Calculations on strontium tetrachloroaluminate (space group P2/c) with r²SCAN+rVV10 yield a formation energy per atom of -2.16 eV/atom. With r²SCAN + spin-orbit coupling, we obtain for Fe7Co (space group Immm) a spin magnetization of 2.54 T. With r²SCAN, we obtain for the (10-10) surface of LaScRh2Ga2 (space group P-3m1) (ending in half a plane of LaSc over RhGa) a mean surface energy γ of 1.60 J/m^2 and an isotropic part of the mean tensile surface stress of 0.9 N/m. With r²SCAN, we obtain for BaCa2Mg9 (space group R-3m) a CIELAB lightness of 87, a CIELAB a* of 0.00, a b* value of 2 and a C*ab of 2. Calculations on Cr4GeAsN2 (space group P-6m2) with r²SCAN yield a net magnetic moment μ of 0.00 μB per atom. Calculations on chalcostibite copper antimony disulphide ([001] axis strained by +1%, remaining dimensions unchanged) with HSE06 yield a calculated direct band gap of 1.586 eV. In experiments on unstrained CuSbS2 (Pnma), the smallest direct gap is 1.6 eV (300 K, optical absorption). Calculations on SrAu2InAl (space group P4/nmm) with r²SCAN yield an ωp of 5.13 eV, a Fermi velocity vF (rms) of 7.35 ×10⁵ m/s, a resistivity–mean free path product (ρλ) of 14.6 ×10⁻¹⁶ Ω m², a minimum plasma frequency of 3.42 eV, a Drude plasma energy (maximum over directions) of 5.79 eV and a resistivity–mean free path product along the best axis of 11.4 ×10⁻¹⁶ Ω m². With r²SCAN, we obtain for CaZnSnN2 (space group R3m) a calculated direct gap Eg^dir of 1.09 eV. Calculations on electrons in ScSb3S6 (space group P21/m) with HSE06 + spin-orbit coupling yield a Seebeck coefficient α for a doping density of 1e+18/cm³ at 600 K of -564 uV/K, a Seebeck coefficient α for a doping density of 1e+19/cm³ at 600 K of -366 uV/K, a Seebeck coefficient α for a doping density of 1e+20/cm³ at 600 K of -173 uV/K and a Seebeck coefficient α for a doping density of 1e+21/cm³ at 600 K of -42 uV/K. With r²SCAN+rVV10, we obtain for La4GeSbSe2 (space group P2/m) a Se 4p-band center vs. EF (occupied states) of -4.03 eV. With DD-PBE0, we obtain for BaCaHf2O6 (space group Fm-3m) a calculated VBM–CBM gap of 5.81 eV. With r²SCAN, we obtain for Au4InSn5 (space group Immm) a volume-normalized absorption cross section of a small nanosphere in water (400–700 nm) of 14 μm²/μm³ and a volume-normalized absorption cross section of a small nanosphere in water (700–1350 nm) of 2.5 μm²/μm³.